Simulation summary

According to strained cells' levels (r²SCAN, without spin-orbit coupling), cubic Ca₆Sn₂NF (Fm3̄m, No. 225) (temperature: 600, bands: hse06, carriers: holes, doping: 19) has a hole deformation potential of 3.9 eV.
According to r²SCAN, neutral Vac_V in orthorhombic trizinc divanadate (Zn₃V₂O₈) (Cmce, No. 64) (under vanadium-rich conditions) has an unrelaxed E_form of 16.42 eV and a change in net magnetisation of 1 μB.
At the r²SCAN level, triclinic Na₂Li₈U₁₁W₂O₄₄ (P1̄, No. 2) shows a formation energy relative to the convex hull of 0.0 meV atom⁻¹, a cohesive energy (E_coh) of 6.19 eV per atom, a mass density of 7.05 g cm⁻³ and a formation energy with SOC of -2.999 eV per atom.
At the r²SCAN level, Hf3IrAl3Si2 (P-62m) shows a real part of the dielectric constant at a wavelength of 633 nm of 9.3 and an imaginary part of the relative permittivity at 633 nm of 25.
According to r²SCAN, orthorhombic Hf₆VRh₅ (Pmmn, No. 59) has a total magnetic moment per atom of 0.22 μB/atom.
According to r²SCAN+rVV10 with HSE06 band edges, F4̄3m AlSb (100) grown on F4̄3m ZnTe (100), lattice match 2 has a valence-band offset (AlSb minus ZnTe) of 0.07 eV.
According to G₀W₀@r²SCAN, monoclinic osmium digermanide (OsGe₂) (C2/m, No. 12) (start: r²SCAN) has an inelastic lifetime τ of 2 eV electrons in the G0W0 approximation of 16.4 fs, a G0W0 electron inelastic mean free path at 2 eV of 8.0 nm, a quasihole lifetime at 2 eV from one-shot GW of 19.7 fs, a hot-hole inelastic mean free path λ_h at 2 eV from one-shot GW of 6.4 nm and a G0W0 electron inelastic mean free path at 5 eV of 2.5 nm.
According to r²SCAN, Sr3Pt8Au (R3m) has an E_form of -0.74 eV per atom.
According to r²SCAN shifted to the HSE06 gap, trigonal Sr₂ZnMnO₂S₂ (P3m1, No. 156) has a long-wavelength limit of the optical refractive index n_∞ of 2.06, a high-frequency dielectric constant of 4.25, a RI at 589 nm of 2.13, an optical anisotropy Δn in the long-wavelength limit of 0.132, a birefringence Δn at 589 nm of 0.164 and a reciprocal dispersive power of 20.
According to GAM, tetragonal In₅P₂AsSb₂ (I4̄m2, No. 119) has a volume of 31.8 Å3/atom.
According to HSE, orthorhombic Cu₄Zn₃ (Immm, No. 71) (at 2.5 gigapascals) has a volume of 12.6 Å3/atom.
At the r²SCAN level, orthorhombic La₃Au₂Zn₂Ge₄ (Immm, No. 71) shows a ρ × λ (worst axis) of 66.4 ×10⁻¹⁶ Ω m².